First-principles data

| Compound | Space group | System | Method | Remark | ΔH_f (E_F = E_VBM + E_g/2) [eV] |
|---|---|---|---|---|---|
| TlCuThSe₃ | No. 63 | N_Se defect, 8f site at (0, 0.37, 0.57), most favorable growth conditions for the defect | r²SCAN+rVV10 with HSE06 band edges | further charges may be stable | 1.34 |